Computed values

BaCm2Si3O10 (P21/m) by r2SCAN meta-GGA -> distance between the nearest silicon and oxygen atoms 1.61 angstrom, shortest Cm–O bond length 2.28 angstrom, distance between the nearest barium and oxygen atoms 2.68 angstrom
Ga2Te3 (I41md) by r2SCAN+rVV10 -> distance between the nearest gallium and tellurium atoms 2.58 angstrom
GdRu2Ge2 (I4/mmm) by r2SCAN meta-GGA -> distance between the nearest ruthenium and germanium atoms 2.42 angstrom, distance between the nearest gadolinium and ruthenium atoms 3.25 angstrom
TeClF3 (P41) by r2SCAN+rVV10 -> distance between the nearest tellurium and fluorine atoms 1.86 angstrom, distance between the nearest tellurium and chlorine atoms 2.31 angstrom
Cs3Ca2US6 (C2/m) by r2SCAN+rVV10 -> distance between the nearest uranium and sulfur atoms 2.64 angstrom, distance between the nearest calcium and sulfur atoms 2.85 angstrom, distance between the nearest cesium and sulfur atoms 3.42 angstrom
KAg2OsCl8 (P-1) by r2SCAN+rVV10 -> distance between the nearest osmium and chlorine atoms 2.31 angstrom, distance between the nearest silver and chlorine atoms 2.54 angstrom, distance between the nearest potassium and chlorine atoms 3.07 angstrom
CuZr2Te4 (Fd-3m) by r2SCAN+rVV10 -> distance between the nearest copper and tellurium atoms 2.52 angstrom, distance between the nearest zirconium and tellurium atoms 2.91 angstrom
Na4CdH6 (Cc) by r2SCAN meta-GGA -> distance between the nearest cadmium and hydrogen atoms 1.79 angstrom, distance between the nearest sodium and hydrogen atoms 2.21 angstrom
MgZnGa3 (P21/m) by r2SCAN meta-GGA -> distance between the nearest zinc and gallium atoms 2.52 angstrom, minimum Ga–Ga interatomic distance 2.53 angstrom, distance between the nearest magnesium and zinc atoms 2.93 angstrom
pyrite-type CuS2 by r2SCAN meta-GGA -> minimum S–S interatomic distance 2.02 angstrom, distance between the nearest copper and sulfur atoms 2.45 angstrom
ZnNiMnTe3 (P21/m) by r2SCAN+rVV10 -> distance between the nearest nickel and tellurium atoms 2.53 angstrom, distance between the nearest zinc and tellurium atoms 2.63 angstrom, distance between the nearest nickel and manganese atoms 2.64 angstrom
ordered Y3SiTe0.5Se1.5 (C2/m) by r2SCAN+rVV10 -> distance between the nearest yttrium and silicon atoms 2.80 angstrom, distance between the nearest yttrium and selenium atoms 2.84 angstrom, distance between the nearest yttrium and tellurium atoms 3.03 angstrom
Sr3AgGa (Cmcm) by r2SCAN+rVV10 -> distance between the nearest strontium and gallium atoms 3.26 angstrom, distance between the nearest strontium and silver atoms 3.31 angstrom
CaMg6Ga2 (P4/mmm) by r2SCAN meta-GGA -> minimum Ga–Ga interatomic distance 2.45 angstrom, distance between the nearest magnesium and gallium atoms 2.76 angstrom, minimum Mg–Mg interatomic distance 3.15 angstrom, distance between the nearest calcium and gallium atoms 3.38 angstrom
BaY2ZnO5 (Pnma) by r2SCAN meta-GGA -> distance between the nearest zinc and oxygen atoms 1.97 angstrom, distance between the nearest yttrium and oxygen atoms 2.29 angstrom, distance between the nearest barium and oxygen atoms 2.70 angstrom
ZrPdZnIn (F-43m) by r2SCAN meta-GGA -> distance between the nearest palladium and indium atoms 2.85 angstrom, distance between the nearest zirconium and palladium atoms 2.85 angstrom, distance between the nearest zirconium and zinc atoms 2.85 angstrom